ordered In$_{0.8}$Ga$_{0.2}$P$_{0.8}$As$_{0.2}$ (space group #44) by SOGGA -> unit cell volume 490.6 Å³, number of atoms in the cell 20
Ag$_{2}$Cu$_{3}$NiSn$_{2}$ (space group #160) by r2SCAN -> volume of the conventional unit cell (hexagonal axes, Z = 3) 372.5 Å³
MnSnSb (space group #70) by r2SCAN -> unit cell volume 1025 Å³, number of atoms in the cell 48
V$_{2}$Ru$_{2}$Co$_{3}$Pt (space group #69) by PBEsol -> unit cell volume (32 atoms) 387.0 Å³, volume per atom 12.09 Å³
Ga4As3Sb (space group Pm) by GFN1-xTB (tight binding) -> volume of the conventional unit cell 202.1 Å³, number of atoms in the cell 8
pyrochlore Pr$_{2}$Hf$_{2}$O$_{7}$ by r2SCAN -> unit-cell volume (Z = 8) 1230 Å³, volume per atom 13.98 Å³
Ga$_{6}$AlN$_{7}$ (space group #12) by r2SCAN -> unit cell volume 258.1 Å³, number of atoms in the cell 28, volume per atom 9.219 Å³
AgZn$_{4}$ (space group #12) by r2SCAN -> unit cell volume (10 atoms) 147.5 Å³, volume per atom 14.75 Å³
orthorhombic Ag$_{3}$Sn by PET-MAD-S 1.6 (machine-learned potential) -> volume of the conventional unit cell (Z = 2) 151.0 Å³
willemite-II Si3N4 (space group I-43d) by non-SCC DFTB (tight binding) -> volume of the conventional unit cell (Z = 4) 266.3 Å³
PbSnSe$_{3}$ (space group #62) by r2SCAN+rVV10 -> conventional cell volume (20 atoms) 537.2 Å³
ordered Mg$_{0.25}$Hg$_{0.75}$O (space group #12) by r2SCAN+rVV10 -> volume of the conventional unit cell 228.6 Å³, number of atoms in the cell 16
CsScS$_{2}$ (space group #160) by MACE-MPA-0 (machine-learned potential) -> unit cell volume (hexagonal axes) 316.3 Å³, number of atoms in the cell 12
GeP$_{2}$S$_{6}$ (space group #146) by r2SCAN+rVV10 -> conventional cell volume (hexagonal axes) 573.5 Å³, number of formula units Z 3
BaCuP (space group #194) by PBE -> cell volume (6 atoms) 141.7 Å³
BaRhPb$_{3}$ (space group #107) by BEEF-vdW -> conventional cell volume 309.7 Å³, number of atoms in the cell 10, volume per atom 30.97 Å³
PbSnTe2 (space group R3m) by r2SCAN -> volume of the conventional unit cell (hexagonal axes) 423.8 Å³, number of atoms in the cell 12, volume per atom 35.32 Å³
CuMnO2 (space group R-3m) by r2SCAN -> unit-cell volume (hexagonal axes, Z = 3) 137.5 Å³
Al$_{2}$AsSb (space group #156) by PBE -> unit cell volume 107.2 Å³, number of formula units Z 1, volume per atom 26.80 Å³
Cs$_{2}$LuInBr$_{6}$ (space group #14) by PBE -> volume of the unit cell 826.8 Å³, number of formula units Z 2, volume per atom 41.34 Å³
HfMoCu (space group #129) by PBEsol -> unit cell volume 94.72 Å³, number of atoms in the cell 6
Ca(N$_{3}$)$_{2}$ (space group #70) by PBE -> unit-cell volume (56 atoms) 769.4 Å³, volume per atom 13.74 Å³
alpha-NiS (space group #194) by PBEsol -> unit cell volume 50.96 Å³, number of atoms in the cell 4, volume per atom 12.74 Å³
Sn2S3Se (space group Imm2) by HSE06 -> unit cell volume 587.4 Å³, number of formula units Z 4, volume per atom 24.47 Å³